DFT results

When ScRuGa3 (Pm-3m) is calculated with r2SCAN meta-GGA, the plasma frequency is 3.6 eV, the RMS Fermi speed is 0.57 ×10⁶ m/s, the logarithmic average phonon frequency ω_log is 14 meV, the α²F(ω)/ω-weighted RMS phonon energy is 18 meV, the λ⟨(ħω)²⟩ is 99 meV² and the λ-weighted median phonon energy is 15 meV.
We ran r2SCAN meta-GGA on LiPrGe2 (Pnma) and found that its density of states at the Fermi energy is 0.27 per eV per atom.
When LiIrSb (P4/nmm) is calculated with r2SCAN meta-GGA, the interband ε_2 at 0.5 eV is 16, the interband ε_2 at 0.75 eV is 3.7, the interband ε_2 at 1 eV is 4.4, the interband ε_2 at 1.25 eV is 8.6, the interband ε_2 at 1.5 eV is 11 and the interband ε_2 at 2 eV is 18.
We ran r2SCAN meta-GGA on FrTaB2O6 (Pmn21) and found that its C44 is 8.1 GPa, its C55 is 99.0 GPa and its C66 is 14.4 GPa.